C<sub>11</sub>H<sub>9</sub>Cl<sub>2</sub>N<sub>3</sub>O [P-1] was studied in r2SCAN+rVV10, where its distance to the next valence band equals 0.00 eV.
C26H20N2O4S4 [P-1] was studied in r2SCAN+rVV10, where its distance to the next valence band equals 0.81 eV.
Within r2SCAN+rVV10, C10H8N2 [P21/c] is found to have a distance to the next valence band of 0.00 eV.
C<sub>15</sub>H<sub>9</sub>ClO<sub>2</sub> [P-1] was studied in r2SCAN+rVV10, where its distance to the next valence band equals 0.08 eV.
Within r2SCAN+rVV10, PbBaBr<sub>4</sub> [P4/mmm] is found to have a distance to the next valence band of 0.00 eV.
BeRb<sub>2</sub>SiSe<sub>4</sub> [Fddd] was studied in r2SCAN+rVV10, where its distance to the next valence band equals 0.00 eV.
Within DFT-r2SCAN, Sr3SeO6 [R-3] is found to have a distance to the next valence band of 0.08 eV.
BaZnC<sub>2</sub>N<sub>4</sub> [Pbca] was studied in DFT-r2SCAN, where its distance to the next valence band equals 0.00 eV.
AcSr<sub>2</sub>KTe<sub>4</sub> [P2/m] was studied in r2SCAN+rVV10, where its distance to the next valence band equals 0.00 eV.
Within DFT-r2SCAN, Cs<sub>2</sub>GeW<sub>3</sub>O<sub>12</sub> [C2] is found to have a distance to the next valence band of 0.04 eV.
CdCuAgSiTe<sub>4</sub> [I-4] was studied in r2SCAN+rVV10, where its distance to the next valence band equals 0.00 eV.
InAsO<sub>3</sub> [R3m] was studied in DFT-r2SCAN, where its distance to the next valence band equals 0.35 eV.
Within r2SCAN+rVV10, C<sub>16</sub>H<sub>14</sub>N<sub>4</sub>S<sub>2</sub> [Pc] is found to have a distance to the next valence band of 0.00 eV.
Within DFT-r2SCAN, MgHoDyS<sub>4</sub> [Imma] is found to have a distance to the next valence band of 0.00 eV.
Pa<sub>2</sub>O<sub>4</sub>S [R-3m] was studied in DFT-r2SCAN, where its distance to the next valence band equals 0.00 eV.
Er2CdS4 [Fd-3m] was studied in DFT-r2SCAN, where its distance to the next valence band equals 0.00 eV.
Within r2SCAN+rVV10, YNd<sub>2</sub>K<sub>3</sub>Se<sub>6</sub> [C2/m] is found to have a distance to the next valence band of 0.00 eV.
Within r2SCAN+rVV10, TlBaTeBr [R-3m] is found to have a distance to the next valence band of 0.14 eV.
Within r2SCAN+rVV10, KP5 [Pmc21] is found to have a distance to the next valence band of 0.00 eV.
Within DFT-r2SCAN, Br1 Cr1 La1 O4 [No. 12] is found to have a distance to the next valence band of 0.59 eV.
C<sub>20</sub>H<sub>44</sub>Li<sub>2</sub>N<sub>4</sub> [P-1] was studied in r2SCAN+rVV10, where its distance to the next valence band equals 0.10 eV.
Within r2SCAN+rVV10, LiH<sub>3</sub>Se<sub>2</sub> [C2/m] is found to have a distance to the next valence band of 0.00 eV.
Within DFT-r2SCAN, Cd<sub>2</sub>MgTeO<sub>6</sub> [P2<sub>1</sub>/c] is found to have a distance to the next valence band of 0.02 eV.
Within DFT-r2SCAN, calcium zirconium trioxide (CaZrO<sub>3</sub>) [P4/mbm] is found to have a distance to the next valence band of 0.00 eV.
NaGaNb(PO4)3 [R3c] was studied in DFT-r2SCAN, where its distance to the next valence band equals 0.08 eV.
Within DFT-r2SCAN, potassium lutetium pyrophosphate (KLuP<sub>2</sub>O<sub>7</sub>) [P2<sub>1</sub>/c] is found to have a distance to the next valence band of 0.00 eV.
Li3GaAl2O6 [C2/m] was studied in DFT-r2SCAN, where its distance to the next valence band equals 0.18 eV.
Within DFT-r2SCAN, Zn<sub>3</sub>Na<sub>2</sub>Cl<sub>8</sub> [R-3m] is found to have a distance to the next valence band of 0.00 eV.
BiLaBa<sub>2</sub>O<sub>6</sub> [R-3] was studied in DFT-r2SCAN, where its distance to the next valence band equals 0.00 eV.
Within DFT-r2SCAN, RbLa2C6O6N6Cl [P63/m] is found to have a distance to the next valence band of 0.00 eV.
GaIBr [P1] was studied in r2SCAN+rVV10, where its distance to the next valence band equals 0.22 eV.
AgKTeCl<sub>6</sub> [P312] was studied in r2SCAN+rVV10, where its distance to the next valence band equals 0.00 eV.